{"formula": "C12H11CdCl2N5O3", "sg": "P-1", "xc": "r2SCAN+rVV10", "energy above hull [meV/atom]": 327, "cohesive energy [eV/atom]": 4.75, "density [g/cm³]": 2.06}
{"formula": "BaCu₂O₂(001) (I4₁/amd) grown on ZnSnAs₂(100) (I-42d)", "xc": "r2SCAN+rVV10", "work of separation [J/m²]": 1.39, "shortest distance across [Å]": 1.95, "interface dipole [eV]": -1.24}